With DFT (PBEsol), we obtain for MnCoPd2Ni8 (space group I4mm) (remark: another spin order may be lower) a total magnetic moment per formula unit of 10.54 μB.
With r2SCANh, we obtain for SrPtGeSb2 (space group I4mm) a total magnetic moment per formula unit of 0.00 μB.
Calculations on Sr2Bi2O5 (space group Pnma) with r2SCAN meta-GGA yield a total magnetic moment per formula unit of 0.00 μB.
With r2SCAN+rVV10, we obtain for BeAlAsTe (space group Pmn2_1) a total magnetic moment per formula unit of 0.00 μB.